PBEsol predicts that InGa2N3 (Cmc21) has a unit cell volume (24 atoms) of 302.0 Å³.

AM05 gives the silver copper germanide AgCu2Ge (Fm-3m, #225) a unit cell volume of 223.3 Å³, a number of atoms in the cell of 16 and a volume per atom of 13.96 Å³.

r²SCAN gives Eu4B4O11F2 (C2/c, #15) a unit-cell volume of 881.2 Å³ and a number of formula units Z of 4.

PBE0 gives Li2CaCl2Br2 (Cmmm, #65) a unit-cell volume (Z = 2) of 339.3 Å³.